Calculated properties

Task: estimate the DFT (r2SCAN) result for IrSbTe (space group P213) (at 300 K).
Answer: lattice component of thermal conductivity (κ$_{l}$) 18 W/(m K), isotopically pure κ$_{ph}$ 18 W/(m K), lattice thermal conductivity including grain-boundary scattering (100 nm grains) 9.1 W/(m K), lattice thermal diffusivity 10 mm²/s, isochoric volumetric heat capacity 1.77 MJ/(m³ K) and heat-capacity-weighted relative anharmonic linewidth (% of phonon frequency) 0.17

Q: What does DFT (r2SCAN) give for PdCuZn4 (space group C2/m)?
A: The stiffness coefficient c$_{46}$ is 1.1 GPa.

Task: estimate the DFT (r2SCAN) result for triclinic AsO$_{7}$P$_{2}$ (space group P1) (remark: signs depend on the cell's orientation).
Answer: linear EO (Pockels) coefficient r$_{42}$ 2.29 pm/V, linear EO (Pockels) coefficient r$_{23}$ 2.03 pm/V, linear EO (Pockels) coefficient r$_{62}$ 1.84 pm/V, linear EO (Pockels) coefficient r$_{51}$ -1.64 pm/V, linear EO (Pockels) coefficient r$_{13}$ 1.45 pm/V and linear EO (Pockels) coefficient r$_{61}$ 1.29 pm/V

Q: What does DFT (r2SCAN) give for monoclinic Ca$_{4}$O$_{9}$Ru$_{2}$(001) surface (space group P2$_{1}$/c) (O termination above O and O)?
A: The μ$_{loc}$ (topmost Ru atoms) is 0.88 μB.

Task: estimate the r²SCAN+rVV10 with HSE06 band edges result for Na$_{\mathrm{Cs}}$ in anti-CdCl2-type cesium oxide (at the chemical potential limit most favorable to the defect).
Answer: midgap formation energy 0.28 eV

Task: estimate the r²SCAN+U result for rhombohedral Ni$_{3}$O$_{6}$Pd (space group R3).
Answer: G-modulus 94.5 GPa, E 246 GPa, Poisson ratio (ν) 0.30, D$_{calc}$ 6.48 g/cm³, bulk modulus 204 GPa and elastic anisotropy index Aᵁ 0.08

Task: estimate the DFT (r2SCAN) result for monoclinic CoCsRhSe$_{3}$ (space group P2$_{1}$/m) (remark: With all its spins parallel, the crystal lies 69 meV per spin above this order in r2SCAN+rVV10, which is far more than in the model. So its spins don't follow the model, and none of these values can be relied on).
Answer: mean Co spin magnetic moment including the spin polarization it induces 2.69 μB

Task: estimate the DFT (r2SCAN) result for tetragonal AuCTi$_{2}$V (space group P4/mmm).
Answer: abs(m$_{spin}$) on V (SOC) 1.10 μB

Task: estimate the hybrid DFT (HSE06) result for a P$_{\mathrm{Si}}$-B$_{\mathrm{Si}}$ pair in beta-silicon nitride.
Answer: defect magnetic moment μ in the q = +1 state 1 μB, defect magnetic moment μ in the q = 0 state 0 μB and defect magnetic moment μ in the q = -2 state 0 μB

Task: estimate the hybrid DFT (HSE06) result for trigonal B$_{4}$Ga$_{2}$N$_{5}$Sb (space group P3m1).
Answer: N(E) within ~0.4 eV of E$_{F}$ 0.131 states/eV per atom

Task: estimate the r²SCAN+SOC result for a neutral La vacancy (site 1 of 2) in La8Ge5As (space group I-4) (28-atom cell, from the pure elements) (remark: doubtful: it includes the strain energy of another functional's geometry).
Answer: formation energy 2.76 eV

Q: What does DFT (r2SCAN) give for tetragonal Co$_{2}$Hf$_{5}$PdZr$_{2}$ (space group P4/mbm)?
A: The electronic density of states at the Fermi level N(E$_{F}$) is 0.97 per eV per atom.